DFT results

Within r2SCAN, InZr₂N₃ (space group P-3m1, trigonal) is found to have a unit-cell volume (Z = 1) of 86.64 Å³. Within PBE, La₂Co₆Ge₃ (space group P-62m, hexagonal) is found to have a conventional cell volume of 183.3 Å³ and a number of atoms in the cell of 11. Within HSEsol, Cs₂TlLaI₆ (space group Fm-3m, cubic) is found to have a unit cell volume of 2116 Å³ and a number of formula units Z of 4. Within r2SCAN, BaInO₂Cl (space group P-6m2, hexagonal) is found to have a unit cell volume (5 atoms) of 115.7 Å³. MgNi₂Bi (space group P4/mmm, tetragonal) was studied in r²SCAN+rVV10, where its unit cell volume (Z = 1) equals 62.28 Å³. Within PBE, Ru₂RhAgAl₄ (space group R-3m, rhombohedral) is found to have a unit cell volume (hexagonal axes) of 336.9 Å³ and a number of atoms in the cell of 24. Mg₃InAsSe₃ (space group R3m, rhombohedral) was studied in r2SCAN, where its unit-cell volume (hexagonal axes, Z = 3) equals 648.2 Å³. Within PBE, Sr₂Hf₂Pb₂Bi (space group Cc, monoclinic) is found to have a volume of the conventional unit cell of 861.5 Å³ and a number of formula units Z of 4. Within PET-OMAD-S+D3(BJ) (machine-learned potential), Ga2AlP3 (space group I-4m2) is found to have a unit cell volume (Z = 2) of 236.3 Å³ and a volume per atom of 19.69 Å³. Within r2SCAN, La₆AuZn₂ (space group Fmmm, orthorhombic) is found to have a conventional cell volume of 1109 Å³, a number of formula units Z of 4 and a volume per atom of 30.80 Å³. Ag₈SF₆ (space group R-3, rhombohedral) was studied in r²SCANh+SOC, where its unit cell volume (hexagonal axes, 45 atoms) equals 718.1 Å³. Within r2SCAN, TaNiAl (space group F-43m) is found to have a cell volume (Z = 4) of 188.6 Å³. HgZn₅S₅Te (space group P3m1, trigonal) was studied in optB88-vdW, where its volume of the conventional unit cell (Z = 1) equals 271.8 Å³ and its volume per atom equals 22.65 Å³. Ag₂TlFeS₄ (space group I-4, tetragonal) was studied in PBEsol, where its cell volume (16 atoms) equals 354.8 Å³ and its volume per atom equals 22.17 Å³. TiPt₂Zn (space group I4/mmm, tetragonal) was studied in r2SCAN, where its unit-cell volume (Z = 2) equals 117.3 Å³. Within r2SCAN, KGd2H2Se2 (space group P63/mmc) is found to have a volume of the unit cell (14 atoms) of 307.3 Å³. Mg₇Ga (space group P-6m2, hexagonal) was studied in r2SCAN, where its cell volume equals 174.0 Å³, its number of atoms in the cell equals 8 and its volume per atom equals 21.75 Å³. Within BEEF-vdW, K₅PS (space group P4/mmm, tetragonal) is found to have a unit cell volume of 239.4 Å³, a number of atoms in the cell of 7 and a volume per atom of 34.20 Å³. sulvanite copper niobium sulfide (space group P-43m, cubic) was studied in BEEF-vdW, where its volume of the unit cell (8 atoms) equals 173.6 Å³. ZnAs₂ (zinc diarsenide) (space group I4₁/amd, tetragonal) was studied in r²SCAN+rVV10, where its unit cell volume (12 atoms) equals 269.3 Å³. Ru₃Cu₂Co₂ (space group C2/m, monoclinic) was studied in PBEsol, where its unit cell volume (Z = 2) equals 169.2 Å³. rhombohedral perovskite cesium germanium bromide was studied in PBE+D3, where its conventional cell volume (hexagonal axes, Z = 3) equals 536.5 Å³. EuGa₂Se₄ (space group Fddd, orthorhombic) was studied in PBE, where its unit cell volume (Z = 32) equals 6057 Å³. Mn6Ni16Si7 (space group Fm-3m) was studied in r²SCAN+rVV10, where its cell volume V (Z = 4) equals 1331 Å³ and its volume per atom equals 11.47 Å³.